{"formula": "Sr2MgSb2", "sg": "Cmc21", "xc": "r²SCAN and r²SCAN+rVV10", "largest Pockels coefficient [pm/V]": 1.90, "largest n3r [pm/V]": 44.5, "largest n3r over the permittivity along the field [pm/V]": 3.11}
{"formula": "SrGeS2", "sg": "Pm, no. 6", "xc": "DFT (r2SCAN)", "largest Pockels coefficient [pm/V]": 45.2, "largest n3r [pm/V]": 1130, "largest n3r over the permittivity along the field [pm/V]": 38.3}
{"formula": "polar orthorhombic ZrO2", "xc": "DFT (r2SCAN)", "largest Pockels coefficient [pm/V]": 9.30, "largest n3r [pm/V]": 102, "largest n3r over the permittivity along the field [pm/V]": 3.68}
{"formula": "Ge5Si11", "sg": "P1, no. 1", "xc": "DFT (r2SCAN)", "largest Pockels coefficient [pm/V]": 0.05, "largest n3r [pm/V]": 2.03, "largest n3r over the permittivity along the field [pm/V]": 0.16}
{"formula": "SrWN3", "sg": "P1, no. 1", "xc": "DFT (r2SCAN)", "largest Pockels coefficient [pm/V]": 13.5, "largest n3r [pm/V]": 293, "largest n3r over the permittivity along the field [pm/V]": 17.7}
{"formula": "Ga5P3Se3", "sg": "Pmm2, no. 25", "xc": "DFT (r2SCAN)", "largest Pockels coefficient [pm/V]": 3.03, "largest n3r [pm/V]": 70.8, "largest n3r over the permittivity along the field [pm/V]": 6.31}
{"formula": "Li2CdGeS4", "sg": "Pmn2_1, no. 31", "xc": "DFT (r2SCAN)", "largest Pockels coefficient [pm/V]": 1.97, "largest n3r [pm/V]": 19.5, "largest n3r over the permittivity along the field [pm/V]": 2.54}
{"formula": "LiZnPO4·H2O", "sg": "Pna21", "xc": "DFT (r2SCAN)", "largest Pockels coefficient [pm/V]": 0.74, "largest n3r [pm/V]": 2.84, "largest n3r over the permittivity along the field [pm/V]": 0.56}
{"formula": "Te2SO7", "sg": "Pmn21", "xc": "r²SCAN and r²SCAN+rVV10", "largest Pockels coefficient [pm/V]": 9.31, "largest n3r [pm/V]": 70.9, "largest n3r over the permittivity along the field [pm/V]": 4.54}
{"formula": "BiMg2SbO6", "sg": "R3, no. 146", "xc": "DFT (r2SCAN)", "largest Pockels coefficient [pm/V]": 2.54, "largest n3r [pm/V]": 23.7, "largest n3r over the permittivity along the field [pm/V]": 1.43}
{"formula": "ScNbO4", "sg": "Pnc2, no. 30", "xc": "DFT (r2SCAN)", "largest Pockels coefficient [pm/V]": 8.30, "largest n3r [pm/V]": 90.0, "largest n3r over the permittivity along the field [pm/V]": 4.05}
{"formula": "itsiite (Ba2CaSi4B2O14)", "xc": "DFT (r2SCAN)", "largest Pockels coefficient [pm/V]": 0.71, "largest n3r [pm/V]": 3.08, "largest n3r over the permittivity along the field [pm/V]": 0.42}
{"formula": "SiP2S6", "sg": "R3, no. 146", "xc": "r²SCAN and r²SCAN+rVV10", "largest Pockels coefficient [pm/V]": 1.68, "largest n3r [pm/V]": 33.8, "largest n3r over the permittivity along the field [pm/V]": 2.77}
{"formula": "wurtzite LiCl", "xc": "DFT (r2SCAN)", "largest Pockels coefficient [pm/V]": 1.67, "largest n3r [pm/V]": 6.25, "largest n3r over the permittivity along the field [pm/V]": 1.34}